DFT results

Ni3Pt4Ga2 in C2/m by DFT-r2SCAN → N_3d(E$_{F}$) of Ni in states/(eV·Ni atom) 1.10, N_5d(E$_{F}$) of Pt in states/(eV·Pt atom) 0.50, N_4s(E$_{F}$) of Ga in states/(eV·Ga atom) 0.075, N_4p(E$_{F}$) of Ga in states/(eV·Ga atom) 0.22
AuSn$_{2}$ in #166 by DFT-r2SCAN → unscreened Drude plasma frequency ħω_p 7.44 eV, minimum principal-axis bare plasma energy ħω_p,min 6.48 eV, lowest volume plasmon energy E$_{p}$ 12.76 eV, Q$_{LSP}$ (−ε′/ε″) at 633 nm 1.3, solar absorptivity of the opaque material 24 %, visible transmittance T$_{vis}$ at a film thickness of 10 nm 21 %
Sn$_{13}$Ge$_{34}$Se$_{53}$ glass by r²SCAN+rVV10 (remark: a learned potential made the glass) → density 4.970 g/cm3, Young's modulus 26.120 GPa, mean coordination 2.907, average bond length d$_{avg}$ 2.557 Å, ΔE$_{form}$ -0.209 eV atom⁻¹
YPt$_{2}$Sn in #194 by DFT-r2SCAN → N(E$_{F}$) with SOC 0.45 per eV per atom
NaFe(SeO3)2 in Pnma by r²SCAN+U → average atomic basin volume of sodium from Bader analysis 9.4 Å³, average atomic basin volume of iron from Bader analysis 7.6 Å³, average atomic basin volume of selenium from Bader analysis 14.9 Å³, average atomic basin volume of oxygen from Bader analysis 14.5 Å³
LaZn$_{13}$ in #226 by DFT-r2SCAN → plasma energy 4.33 eV, square root of the mean-square Fermi velocity 7.10 ×10⁵ m/s, ρ·λ 20.1 ×10⁻¹⁶ Ω m²
GaCr(BO$_{3}$)$_{2}$ in #148 by r²SCAN+U → density 4.61 g/cm3, decomposition energy (negative if stable) 0 meV/atom
IrO$_{2}$ in #136 by DFT-r2SCAN → plasma energy 3.96 eV, square root of the mean-square Fermi velocity 3.70 ×10⁵ m/s, ρ·λ 12.0 ×10⁻¹⁶ Ω m², plasma frequency along the direction where it is lowest 3.23 eV, Drude plasma energy (maximum over directions) 4.27 eV, ρλ along the most favorable axis 10.7 ×10⁻¹⁶ Ω m²
Sc$_{3}$CBi in #63 by DFT-r2SCAN → Sc 3d PDOS per atom integrated over occupied states 1.8, band center ε_3d − E$_{F}$ of occupied Sc states -1.94 eV, C 2p PDOS per atom integrated over occupied states 3.5, band center ε_2p − E$_{F}$ of occupied C states -2.54 eV, Bi 6s PDOS per atom integrated over occupied states 1.7, band center ε_6s − E$_{F}$ of occupied Bi states -11.63 eV
C$_{15}$H$_{15}$Br$_{2}$Cu$_{2}$N$_{3}$O$_{3}$ in #2 by DFT-HSE06 → calculated smallest direct band-gap energy E$_{g}$,dir 2.29 eV, calculated electronic band gap E$_{g}$ with SOC included 2.28 eV
tetragonal SnO$_{2}$(100)/cubic ScN(100) junction by r²SCAN+rVV10 with HSE06 band edges → valence band discontinuity ΔE$_{v}$ (positive if higher in SnO$_{2}$) -2.60 eV, conduction band discontinuity ΔE$_{c}$ (positive if higher in SnO$_{2}$) -0.67 eV
Mn(CO$_{3}$)$_{2}$ in #14, temp. 600 K by r²SCAN+U → median mean free path of heat carriers 9.8 nm, median heat-carrier speed 3.7 km s⁻¹, median lifetime of heat-carrying phonons 2.8 ps
orthorhombic Nb$_{2}$B$_{3}$(111)/fcc Cu(100) interface, lattice match 2 by r²SCAN+rVV10 → work of separation W$_{sep}$ 3.35 J/m², d$_{min}$ (film–substrate) 2.02 Å, contact potential difference -0.315 eV
Cu$_{2}$CoSiO$_{5}$ in #12 by r²SCAN+U shifted to the HSE06 gap → principal refractive index at 589 nm (axis inclined 51° to c) 1.92, RI at 589 nm (vibration direction 15° from b) 1.97, refractive index at 589 nm for light polarized at 22° to a 1.99
LaBiAl2O6 in Imm2, at 300 K by DFT-r2SCAN → κ$_{lat}$ 4.3 W/(m K), phonon thermal conductivity of the isotopically pure crystal 4.3 W/(m K), lattice thermal conductivity of a polycrystal with 100 nm grains 3.5 W/(m K), thermal diffusivity due to phonons 1.5 mm²/s, isochoric heat capacity Cv 2.85 MJ/(m³ K), heat-capacity-weighted mean anharmonic linewidth relative to frequency (%) 3.6
Y$_{2}$RhSbO$_{7}$ in #74 by r²SCAN shifted to the HSE06 gap → refractive index along the a axis at 589 nm 2.21, n$_{b}$(589 nm) 2.13, n$_{c}$(589 nm) 2.13
Ba$_{4}$Pt$_{3}$Cu in #25 by DFT-r2SCAN → N_5d(E$_{F}$) of Ba in states/(eV·Ba atom) 0.33, N_5d(E$_{F}$) of Pt in states/(eV·Pt atom) 0.070, N_3d(E$_{F}$) of Cu in states/(eV·Cu atom) 0.041
CsGdS2 in R-3m, at 300 K by r²SCAN+rVV10 → grain-interior phonon thermal conductivity parallel to a at 100 nm grain size 3.2 W/(m K), b-axis κ$_{ph}$ within one 100 nm crystallite 3.2 W/(m K), κ$_{L}$ ∥ c (within one 100 nm grain) 1.7 W/(m K)
CoPd$_{3}$Au in #8 by DFT-r2SCAN → saturation magnetic polarisation J$_{s}$ 0.43 T, spin polarization of the density of states at the Fermi level -52 %
Na2LiBe2H7 in P-421m by DFT-r2SCAN → E$_{hull}$ 0.0 meV/atom, energy of cohesion 2.61 eV atom⁻¹, density 1.07 g/cm3
K$_{2}$BaUTe$_{4}$ in #10 by r²SCAN+rVV10 → conduction-band effective mass along b 2.2 m₀, effective mass m$_{n}$* for electrons 19° away from the a axis 43 m₀
AgRhF$_{4}$ in #14 by DFT-r2SCAN → formation energy per atom -1.61 eV atom⁻¹
La$_{6}$Bi$_{2}$PTe$_{3}$ in #12 by r²SCAN+rVV10 → calculated electronic band gap 0.00 eV
Cs$_{2}$ReI$_{5}$Br in #107 by r²SCAN+rVV10 → formation energy per atom -0.95 eV atom⁻¹